- Pb<sub>2</sub>Hg<sub>2</sub>S<sub>3</sub>Te (Amm2): PET-MAD-S 1.6 (machine-learned potential) unit cell volume 495.5 Å³, number of formula units Z 2
- SC16 gallium monoarsenide (Pa-3): N12 unit cell volume 330.3 Å³, number of formula units Z 8
- HfZr<sub>3</sub>Co<sub>4</sub>Ni<sub>4</sub>In<sub>4</sub> (P-43m): DFT-PBEsol unit cell volume 239.0 Å³, number of formula units Z 1, volume per atom 14.94 Å³
- CaFeCoC<sub>2</sub> (I-4m2): MACE-MPA-0 (machine-learned potential) conventional cell volume 117.2 Å³, number of atoms in the cell 10
- ZnCdSSe (Pmm2): DFT-PBEsol cell volume V 93.71 Å³, number of atoms in the cell 4, volume per atom 23.43 Å³
- GaAlN<sub>2</sub> (Pmn2<sub>1</sub>): PET-OMat-S (machine-learned potential) cell volume 89.43 Å³, number of formula units Z 2, volume per atom 11.18 Å³
- LiBa<sub>3</sub>Nb<sub>2</sub>O<sub>5</sub>(BO<sub>3</sub>)<sub>2</sub>F (Amm2): DFT-r2SCAN unit cell volume 544.0 Å³, number of formula units Z 2
- Ba2CdTeO6 (R-3): DFT-r2SCAN unit-cell volume (hexagonal axes) 440.1 Å³, number of formula units Z 3
- CoBr<sub>2</sub> (cobaltous bromide) (P-3m1): DFT-r2SCAN cell volume 77.82 Å³, number of atoms in the cell 3
- SeO<sub>2</sub>Cl<sub>2</sub> (Fdd2): rev-vdW-DF2 conventional cell volume (Z = 8) 908.1 Å³
- NaFeNb<sub>2</sub>O<sub>6</sub> (P4/mmm): PET-OMat-S (machine-learned potential) conventional cell volume 129.0 Å³, number of atoms in the cell 10
- Cu<sub>2</sub>SnO<sub>5</sub> (P1): r2SCAN+rVV10 unit cell volume 640.1 Å³, number of formula units Z 7